Simulation summary

1. orthorhombic AuKNaSb (space group Amm2): r2SCAN+rVV10 shifted to the HSE06 gap a-axis refractive index at 589 nm 3.33, refractive index nb at 589 nm 3.21, refractive index along the c axis at 589 nm 4.80
2. tetragonal InRu₂V (space group P4/mmm): r2SCAN V quadrupolar coupling constant CQ (absolute value) 1.65 MHz, highest nuclear quadrupole resonance frequency of vanadium 0.354 MHz, main component Vzz of the EFG tensor at In -2.86 ×10²¹ V/m², indium electric field gradient (EFG) asymmetry parameter 0.00, In quadrupolar coupling constant CQ (absolute value) 53.3 MHz, highest nuclear quadrupole resonance frequency of indium 8.89 MHz
3. tetragonal Co₂FeGe (space group P4/mmm): r2SCAN Co–Fe nearest-neighbor distance 2.47 Å, Co–Ge nearest-neighbor distance 2.50 Å
4. orthorhombic MgZn₄ (space group Cmcm): r2SCAN atomic volume 15.6 Å³/atom
5. trigonal AlMg₂Y₃ (space group P-3m1): PBEsol bulk elastic modulus 52 GPa
6. rhombohedral Br₆PoRu (space group R-3m): r2SCAN+rVV10 ρ 4.30 g cm⁻³, signed distance to the hull of all other phases (positive above) 107 meV per atom, cohesive energy 2.60 eV per atom
7. WMoO6 (space group P21/c): r2SCAN+U heat of formation -2.05 eV per atom
8. monoclinic AgF₆Ni (space group P2₁/c): r2SCAN+U heat of formation -1.48 eV per atom
9. mullite-type Al₄Bi₂O₉: r2SCAN shifted to the HSE06 gap direct optical absorption onset E_onset at 1 μm⁻¹ 4.86 eV, computed optical absorption onset relative to Eg 0.77 eV, direct optical absorption onset E_onset at 10 μm⁻¹ 5.34 eV, α at 589 nm (direct transitions only) 0.00 per μm, theoretical maximum power conversion efficiency of a 0.5 μm thick solar cell from direct absorption 0.0 %
10. triclinic Cs₂Mo₃O₁₂Ti (space group P1): r2SCAN rigidity modulus 5 GPa, Young's modulus of elasticity 14 GPa
11. monoclinic AsSbSr (space group P2₁/m): r2SCAN+rVV10 bulk elastic modulus 42 GPa
12. CrGeTe6 (space group C2/m): r2SCAN+rVV10 atomic volume 29.7 Å³/atom